First-principles data

Cu2HfSSe2 (P-1, triclinic), neutral S monovacancy, 24-atom simulation cell, with respect to the elemental phases; GGA-PBEsol; formation energy: 3.91 eV